tetragonal Pd5Cd2Tl [I4/mmm] was studied in r2SCAN, harmonic, at constant volume, where its harmonic heat capacity at 298 K by r2SCAN equals 193.6 J/(mol K).